* monoclinic CsS8Sb5 in Cm, monoclinic: an optimally tuned hybrid (PBE-based, with a spin-orbit correction) min. direct gap minus Eg (optimally tuned hybrid DFT) 0.04 eV
* rhombohedral GeRhS3SeTl in R-3, rhombohedral: an optimally tuned hybrid (PBE-based, with a spin-orbit correction) min. direct gap minus Eg (optimally tuned hybrid DFT) 0.17 eV
* tetragonal BCuS2 in I-42d, tetragonal: an optimally tuned hybrid (PBE-based, with a spin-orbit correction) min. direct gap minus Eg (optimally tuned hybrid DFT) 0.00 eV
* monoclinic yttrium sesquichloride in C2/m, monoclinic: an optimally tuned hybrid (PBE-based, with a spin-orbit correction) min. direct gap minus Eg (optimally tuned hybrid DFT) 0.14 eV
* monoclinic potassium cyanide in C2/m, monoclinic: an optimally tuned hybrid (PBE-based) min. direct gap minus Eg (optimally tuned hybrid DFT) 0.23 eV, tuned short-range Fock exchange fraction α 38.5 %, quadratic spread of the Wannier function used to tune the functional 4.75 Å²